{"formula": "AgCMnSc2", "sg": "P4/mmm, no. 123", "xc": "MACE-MPA-0 (machine-learned potential)", "mean atomic volume [Å³/atom]": 15.8}
{"formula": "Ni2Si2V", "sg": "I4/mmm, no. 139", "xc": "HISS", "mean atomic volume [Å³/atom]": 12.3}
{"formula": "CuNi3", "sg": "Pmmm, no. 47", "xc": "GGA-PBEsol", "electrical resistivity along the a axis at 300 K [μΩ-cm]": 2.3, "300 K resistivity in the b direction [μΩ-cm]": 2.4, "ρ (I ∥ c) at 300 K [μΩ-cm]": 2.5}
{"formula": "C4NbW2Zr", "sg": "P-1, no. 2", "xc": "HSE", "remark": "doubtful: it includes the strain energy of another functional's geometry", "energy per atom referenced to the P2/m atomic arrangement [meV/atom]": 25.96}